Q: What does HSE06 give for AmCr₂LaO₆ (Pmc2₁)?
A: The theoretical minimum direct band gap is 3.09 eV.

Task: estimate the r2SCAN+rVV10 result for Y5Ga2Bi2 (Cmce).
Answer: N(EF) with SOC 0.27 per eV per atom

Task: estimate the r2SCAN+U+rVV10 result for VIn₂CsCl₆ (P2₁/c).
Answer: V/N 28.7 Å^3/atom

Task: estimate the r2SCAN result for AgGaGe2O6 (C2/c).
Answer: single-crystal elastic constant C44 15.0 GPa, single-crystal elastic constant C55 31.4 GPa, single-crystal elastic constant C66 35.1 GPa, single-crystal elastic constant C15 11.8 GPa, single-crystal elastic constant C25 12.7 GPa and single-crystal elastic constant C35 19.5 GPa

Task: estimate the r2SCAN shifted to the HSE06 gap result for In₂Na₂SiS₆ (Cc).
Answer: refractive index extrapolated to infinite wavelength 2.09, ε∞ 4.37, refractive index at 589 nm 2.17, static electronic birefringence 0.051, Δn at 589 nm 0.063 and Abbe number (νd) 18

Task: estimate the PBEsol result for CuBaSF (P4/nmm).
Answer: electron effective mass m* 0.49 m₀

Task: estimate the GW (G₀W₀@r2SCAN) result for Ba2Ca2SiGeS8 (Pm).
Answer: theoretical direct band gap 4.460 eV

Q: What does r2SCAN+rVV10 give for SnLa₂Br₈ (C2/m)?
A: The electron effective mass along b is 1.9 m₀, the electron m* at 32° relative to the c axis is 2.6 m₀ and the electron effective mass along a direction 13° from [101] is 4.5 m₀.

Q: What does r2SCAN + spin-orbit coupling give for In₂CuRh₄Ni (P4/mmm)?
A: The magnetic polarization J (spin only) is 0.25 T.

Task: estimate the r2SCAN result for Au₃Ag₂Sr (P6/mmm).
Answer: strontium 4d density of states at the Fermi energy per eV per strontium atom 0.46, silver 4d density of states at the Fermi energy per eV per silver atom 0.046 and gold 5d density of states at the Fermi energy per eV per gold atom 0.10

Q: What does HSEsol give for Cu₂ScMg(110) surface (Fm-3m) (6.7 Å slab)?
A: The average DOS within approximately ±0.2 eV of the Fermi level is 0.559 states/eV per atom.

Task: estimate the r2SCAN+SOC result for W₂ZrS₆ (C2/m) (remark: doubtful: it includes the strain energy of another functional's geometry).
Answer: ΔHf -1.01 eV/atom

Task: estimate the r2SCAN shifted to the HSE06 gap result for SrRhCuH6 (P312).
Answer: index of refraction at 589 nm for light polarized perpendicular to the c-axis 3.06 and n (E ∥ c, λ = 589 nm) 2.23

Task: estimate the the study of a defect (r2SCAN, along one configuration coordinate) result for an Ag_{Al} center in Al₂CS (I-42d).
Answer: full width at half height of the defect luminescence band at 300 K 0.33 eV and total Huang-Rhys (HR) factor of the defect centre 5.6

Q: What does r2SCAN give for SnCdNa₂Cl₆ (R3)?
A: The lattice constant a is 6.956 Å, the c lattice constant is 18.79 Å, the ρ is 3.099 g/cm^3 and the average nearest-neighbor distance is 2.685 Å.

Task: estimate the r2SCAN result for Rh₆MgP₄ (P-6m2).
Answer: bulk modulus 222 GPa